Calculated properties

Calculations on PtSi (F-43m) with PBEsol yield a volume of the conventional unit cell of 155.0 Å³ and a number of formula units Z of 4. With r2SCAN, we obtain for CdMg3Sm2 (P-3m1) a volume of the conventional unit cell of 155.3 Å³ and a number of formula units Z of 1.